* Hf₂Ti (No. 62): r²SCAN plasma energy ħω_p 2.02 eV, √⟨v_F²⟩ 1.88 ×10⁵ m/s, bulk resistivity × electron mean free path 24.6 ×10⁻¹⁶ Ω m², minimum plasma frequency 1.95 eV, maximum plasma energy ħω_p 2.08 eV, ρλ product along the best axis 22.4 ×10⁻¹⁶ Ω m²
* Co₉La₂Mg (No. 160): r²SCAN plasma energy ħω_p 2.37 eV, √⟨v_F²⟩ 1.83 ×10⁵ m/s, bulk resistivity × electron mean free path 21.2 ×10⁻¹⁶ Ω m², minimum plasma frequency 2.25 eV, maximum plasma energy ħω_p 2.42 eV, ρλ product along the best axis 19.5 ×10⁻¹⁶ Ω m²
* PrCo2Ge2 (I4/mmm): r²SCAN plasma energy ħω_p 3.37 eV, √⟨v_F²⟩ 3.58 ×10⁵ m/s, bulk resistivity × electron mean free path 16.5 ×10⁻¹⁶ Ω m², minimum plasma frequency 3.05 eV, maximum plasma energy ħω_p 3.92 eV, ρλ product along the best axis 12.8 ×10⁻¹⁶ Ω m²
* Al₅Ba₂SnSr₃ (No. 187): r²SCAN plasma energy ħω_p 2.13 eV, √⟨v_F²⟩ 4.66 ×10⁵ m/s, bulk resistivity × electron mean free path 53.5 ×10⁻¹⁶ Ω m², minimum plasma frequency 1.58 eV, maximum plasma energy ħω_p 2.36 eV, ρλ product along the best axis 43.5 ×10⁻¹⁶ Ω m²